## Al$_{3}$Cu (Pm$\bar{3}$m, #221)
GGA-PBEsol results
transverse acoustic velocity v$_{T}$ in polycrystalline form: 3.135 km/s
Debye characteristic temperature from elastic data: 426.4 K